First-principles data

Crystal; Space group; System; Functional; Result
La12In3Bi; P4/mmm, #123; -; r2SCAN; "shear elastic modulus 21.9 GPa; Young's modulus of elasticity 54.7 GPa; Poisson's ratio 0.25; density 7.03 g/cm3; bulk modulus 36.4 GPa; universal anisotropy index A^U 0.33"
K2ZnSi; Cmcm, #63; -; r2SCAN; "hole effective mass along c 0.80 m0; mh* (∥ a) 0.97 m0; hole eff. mass (b direction) 2.5 m0"
Lu2Co3Ga9; Cmcm, #63; -; r2SCAN; ρλ along the worst axis 39.1 ×10⁻¹⁶ Ω m²
C10H8N2O3S; P-1, #2; -; HSE06; theoretical band gap 3.76 eV
Rb2CoF6; Fm-3m, #225; -; r2SCAN+U; "stiffness coefficient c11 32.7 GPa; stiffness coefficient c12 16.4 GPa; stiffness coefficient c44 10.6 GPa"
Fe3Co2Ga3; R3m; -; PBEsol+DMFT at 600 K with a fixed double counting, paramagnetic; "DMFT gap in the paramagnetic phase 0.0 eV; largest instantaneous local magnetic moment along one axis from DMFT 2.72 Bohr magnetons; largest dynamically screened local magnetic moment along a single axis in the paramagnetic phase (DMFT) 2.49 Bohr magnetons"
Ti3VB6; Amm2, #38; spin-orbit: if heavy; r2SCAN; "r2SCAN electron-phonon resistivity at 300 K in the lowest-resistivity direction, including any SOC correction 10.57 micro-ohm cm; ρ_max/ρ_min over directions (r2SCAN, SOC-corrected where applicable) 1.98; phonon-limited resistivity at 77 K from the Ziman formula (r2SCAN, including any spin-orbit correction) 0.53 micro-ohm cm; phonon-limited (1/ρ)(dρ/dT) at T = 300 K 0.517 % per K; electron transport relaxation time τtr at 300 K (Drude model, r2SCAN, incl. any SOC correction) 25.5 fs; bare plasma frequency from the r2SCAN functional, after any correction for spin-orbit effects 3.50 eV"
HfMgAl2; P4/mmm, #123; on the lattice of HfZnAl2; PBEsol; resistivity ρ at 300 K 5.5 micro-ohm cm
BaSrBiMgO6; F-43m, #216; -; r2SCAN; "average QTAIM charge of Ba 1.59 e; average QTAIM charge of Sr 1.66 e; average QTAIM charge of Bi 2.62 e; average QTAIM charge of Mg 1.77 e; average QTAIM charge of O -1.27 e"
Ba2CuAs; Fm-3m; -; SevenNet-0 (machine-learned potential); formation energy -0.58 eV atom⁻¹
Tl2CoF4; C2/m, #12; -; r2SCAN+U; "distance to the convex hull 0.0 meV atom⁻¹; density 7.70 g/cm3; ΔHf (incl. SOC) -2.067 eV atom⁻¹"
La2Ni3Ru; R-3m, #166; -; r2SCAN; "shear elastic modulus 26.5 GPa; Young's modulus of elasticity 74.2 GPa; Poisson's ratio 0.40; density 9.16 g/cm3; bulk modulus 122 GPa; universal anisotropy index A^U 0.69"
CaNi4Zn; P-6m2, #187; -; r2SCAN; "stiffness coefficient c11 188 GPa; stiffness coefficient c12 74.3 GPa; stiffness coefficient c13 90.8 GPa; stiffness coefficient c33 260 GPa; stiffness coefficient c44 65.7 GPa"
NaHg2TcO4; I-4m2, #119; -; r2SCAN+rVV10; formation energy -1.22 eV atom⁻¹
PdAu2In; P4/mmm, #123; -; r2SCAN; "N(E) within ~0.2 eV of EF 0.396 states/eV per atom; mean magnitude of the group velocity on the Fermi surface 7.639 10⁵ m/s"
CuScS2; P3m1; -; r2SCAN shifted to the HSE06 gap; "index of refraction at 589 nm for light polarized perpendicular to the c-axis 3.19; index of refraction for c-polarized light (589 nm) 3.26"
(NH4)2C2O4·H2O; P2_12_12, #18; -; r2SCAN+rVV10; "effective electron mass in the c direction 1.7 m0; electron effective mass along the a axis 1.8 m0; conduction-band effective mass along b 2.5 m0"
Zr2CuGa3; P63/mmc; -; r2SCAN; "interband part of Im ε(ω) at a photon energy of 3 eV 17; interband part of Im ε(ω) at a photon energy of 5 eV 13"
Ba2GeS4; Pnma, #62; -; r2SCAN+rVV10 and r2SCAN; "Fröhlich polaron constant α of conduction electrons 2.76; electron polaron binding energy 67 meV; effective mass of the electron polaron 1.2 m0; hole Fröhlich coupling constant 3.37; hole-polaron binding energy Eb 82 meV"
MgIn14Sn; Amm2; -; r2SCAN; "number of 5p electrons per tin atom in filled states 2.5; mean energy of the filled tin 5p states measured from the Fermi level -2.94 eV"
SrAcGaS4; P2_1/m, #11; -; r2SCAN+rVV10; "Ga NQCC (absolute value) 7.97 MHz; highest ν_NQR(Ga) 4.58 MHz; zz component of the Ac electric-field-gradient tensor in its principal axis system -23.4 ×10²¹ V/m²; quadrupole asymmetry parameter for actinium 0.62"
Ni9O10; P-1, #2; -; r2SCAN+U; bulk modulus B 189 GPa
NiTa2S6; -; sheet; r2SCAN; "length of lattice vector a 3.290 angstrom; lattice parameter b 17.71 angstrom; separation of the outermost nuclei along the surface normal 3.519 angstrom"
Ge5Te4S; Imm2; (100) surface, ending in Ge5Te4S over Ge5Te4S, from the bulk band edges; r2SCAN+rVV10; surface electron affinity 4.16 eV